Calculated properties

We ran r²SCAN+rVV10 on rhombohedral Cd3 Ga2 Se6 (No. 146) and found that its shear modulus is 15 GPa and its Young's modulus is 41 GPa.

When monoclinic C4H16N2O8S2Zn (No. 12) is calculated with r²SCAN+rVV10, the shear modulus is 6.5 GPa, the Young's modulus is 17.6 GPa, the Poisson ratio is 0.36, the density is 1.93 g/cm³, the hydrostatic bulk modulus is 19.8 GPa and the universal anisotropy index is 6.4.

We ran r²SCAN+rVV10 on orthorhombic As3 In1 Mg1 Sn1 (No. 44) and found that its shear modulus is 25 GPa and its Young's modulus is 65 GPa.

We ran r2SCAN on tetragonal Ga4 Pt3 Y1 (No. 123) and found that its shear modulus is 23.4 GPa, its Young's modulus is 66.4 GPa, its Poisson ratio is 0.42, its density is 10.9 g/cm³, its hydrostatic bulk modulus is 132 GPa and its universal anisotropy index is 1.0.

We ran r2SCAN on rhombohedral Co1 Fe4 (No. 166) and found that its shear modulus is 96.2 GPa, its Young's modulus is 247 GPa, its Poisson ratio is 0.28, its density is 8.13 g/cm³, its hydrostatic bulk modulus is 190 GPa and its universal anisotropy index is 0.52.

When orthorhombic Ni1 Sn1 Tb1 (No. 62) is calculated with r2SCAN, the shear modulus is 45.8 GPa, the Young's modulus is 119 GPa, the Poisson ratio is 0.30, the density is 9.17 g/cm³, the hydrostatic bulk modulus is 96.0 GPa and the universal anisotropy index is 0.45.

We ran r²SCAN+rVV10 on CsRbSiTe3 (C2/m) and found that its shear modulus is 5.4 GPa, its Young's modulus is 14.3 GPa, its Poisson ratio is 0.31, its density is 4.16 g/cm³, its hydrostatic bulk modulus is 12.3 GPa and its universal anisotropy index is 5.4.

When tetragonal As2 Mg1 Pd5 Y1 (No. 123) is calculated with r2SCAN, the shear modulus is 34.5 GPa, the Young's modulus is 95.1 GPa, the Poisson ratio is 0.38, the density is 8.67 g/cm³, the hydrostatic bulk modulus is 128 GPa and the universal anisotropy index is 0.75.